First-principles data

Compound  Symmetry  Case  Functional  Remark  Result
RbNaTlSb  R3m, no. 160  -  r2SCAN+SOC  -  valence-band spin splitting 230 meV; spin splitting of the conduction band 250 meV
tetragonal Sr2Nb5O9(001)/cubic Si(100) interface  -  -  r2SCAN+rVV10  -  minimum atom–atom distance between film and substrate 3.20 angstrom; interfacial dipole energy -3.43 eV
RbTl2Ni2F7  I4/mmm, no. 139  -  r2SCAN+U  -  convex hull distance ΔE_hull 0.0 meV atom⁻¹; crystallographic density Dx 6.75 g/cm^3; ΔHf (incl. SOC) -2.301 eV/atom
triclinic ruthenium tetraphosphide  -  missing phosphorus atom, Wyckoff site 2i, x = 0.27, y = 0.43, z = 0.45  HSE06  further charges may be stable  charge-state transition level (-3/-2) referenced to the VBM 1.76 eV; charge-state transition level (-3/-2) under the CBM 0.16 eV